Simulation summary

Pb2HfTiO6 [P4/mmm]; r2SCAN+rVV10; volume of the conventional unit cell 130.2 Å³; number of formula units Z 1